Within DFT-r2SCAN, the 193Ir nuclear gamma resonance (NGR) spectrum of Fe₄CoIr₅ intermetallic (Pmmm, #47) is found to have an average isomer shift relative to Ir metal of 0.43 mm/s. The 193Ir nuclear gamma resonance (NGR) spectrum of Cr₄RuIr₃ intermetallic (I4/mmm, #139) was studied in DFT-r2SCAN, where its average isomer shift relative to Ir metal equals 1.27 mm/s. The 193Ir nuclear gamma resonance (NGR) spectrum of Ca₈Ir₂Sn intermetallic (C2, #5) was studied in DFT-r2SCAN, where its average isomer shift relative to Ir metal equals 2.18 mm/s. The 193Ir nuclear gamma resonance (NGR) spectrum of Co₄NiIr₃ intermetallic (C2/m, #12) was studied in DFT-r2SCAN, where its average isomer shift relative to Ir metal equals 0.52 mm/s.